According to MS1, RuPtNi3Al5 [P4mm] has a mean density of states in a window of roughly ±0.2 eV centred on E$_F$ of 0.406 states/eV per atom.